DFT results

| formula | space group | theory | result |
|---|---|---|---|
| HAsO3 | P1 | DFT (r2SCAN) | conventional cell volume 180.4 Å³; number of atoms in the cell 15 |
| Re3CoB3 | Cmcm | DFT (r2SCAN) | cell volume (28 atoms) 276.1 Å³ |
| AlB$_{2}$N$_{2}$P | P3m1, no. 156 | DFT (r2SCAN) | volume of the unit cell 57.36 Å³; number of atoms in the cell 6 |
| Hg$_{3}$SeTe$_{2}$ | I$\bar{4}$m2, no. 119 | PET-OMAD-S (machine-learned potential) | conventional cell volume 391.9 Å³; number of atoms in the cell 12 |
| Rb$_{2}$BiSb | P2$_{1}$2$_{1}$2$_{1}$, no. 19 | r²SCAN+rVV10 | unit cell volume (16 atoms) 696.3 Å³ |
| delafossite CuAlO$_{2}$ | R$\bar{3}$m, no. 166 | DFT (r2SCAN) | conventional cell volume (hexagonal axes) 118.6 Å³; number of atoms in the cell 12 |
| BiSbI$_{6}$ | R$\bar{3}$, no. 148 | PET-OMat-S+D3(BJ) (machine-learned potential) | volume of the unit cell (hexagonal axes, 48 atoms) 1979 Å³; volume per atom 41.23 Å³ |
| CuCo$_{2}$Cr$_{6}$Se$_{12}$ | C2/m, no. 12 | DFT (r2SCAN) | unit cell volume (Z = 2) 801.8 Å³ |
| Ir2PtPdSi4 | Pm | PET-OMat-S (machine-learned potential) | volume of the unit cell 118.8 Å³; number of formula units Z 1; volume per atom 14.84 Å³ |
| HgTaO$_{3}$ | P$\bar{3}$1m, no. 162 | DFT (r2SCAN) | unit cell volume 183.0 Å³; number of atoms in the cell 10; volume per atom 18.30 Å³ |
| WAlO$_{4}$ | C2/m, no. 12 | PET-MAD-S 1.6 (machine-learned potential) | unit cell volume 237.8 Å³; number of formula units Z 4 |
| Cs$_{2}$ZrTe$_{3}$ | C2/m, no. 12 | DFT-PBE | unit cell volume 1241 Å³; number of atoms in the cell 24; volume per atom 51.71 Å³ |
| MgCd$_{4}$S$_{3}$Se$_{2}$ | Cm, no. 8 | DFT-PBE | unit cell volume 428.9 Å³; number of formula units Z 2; volume per atom 21.45 Å³ |
| ScCoC2 | P4/nmm | DFT-PBEsol | unit cell volume 78.59 Å³; number of atoms in the cell 8; volume per atom 9.823 Å³ |
| TiVH$_{4}$ | R$\bar{3}$m, no. 166 | DFT-PBEsol | cell volume (hexagonal axes, Z = 3) 116.8 Å³ |
| CrMnAl$_{2}$ | P4/mmm, no. 123 | PET-OMat-S (machine-learned potential) | cell volume V (4 atoms) 54.09 Å³ |